Calculated properties

We ran DFT (r2SCAN) on Bi3GaO6 [Cmc21] and found that its largest electrons' part of the Pockels coefficient is 0.81 pm/V.